Calculated properties

compound & space group & case & method & remark & result \\
\hline
AgIn5Se4S4 & P-42m & electrons & r²SCAN+SOC & The undoped crystal's own electrons and holes change the coefficient by 10 μV/K or more up to 10¹⁸ per cm³ at 900 K, and the second set's often at heavier doping and lower temperature too. Those values hang on the gap, and on giving electrons and holes the same relaxation time. r2SCAN usually makes a gap too narrow. HSE06 gives these bands a gap of 1.21 eV & max. power factor/τ (T = 300 K) 1.6 ×10¹⁰ W/(m K² s); max. power factor/τ (T = 600 K) 4.3 ×10¹⁰ W/(m K² s); max. power factor/τ (T = 900 K) 7.8 ×10¹⁰ W/(m K² s) \\
CaCr(PO4)2 & P-3 & - & DFT-HSE06 & - & maximum absolute local magnetic moment on Cr (atomic-sphere integration) 1.72 μ_B \\
Ag$_{11}$Mg$_{11}$Fe$_3$AlO$_3$F$_{39}$ & P1, triclinic & - & DFT-r2SCAN & - & mass density 4.96 g cm⁻³; decomposition energy (negative if stable) 25 meV/atom; atomisation energy per atom 4.36 eV per atom \\
K2AuTaS4 & Fddd & - & DFT-HSE06 & - & computed band gap 3.1 eV \\